| Compound | Space group | Case | Functional | Formation energy of a 5 nm nanoparticle from MLIP-relaxed slabs (no DFT relaxation) [eV atom⁻¹] |
|---|---|---|---|---|
| NdNi₂As₂ | No. 139 | face: (0 0 1) | r2SCAN, with faces that a learned potential relaxed and DFT didn't | -0.709 |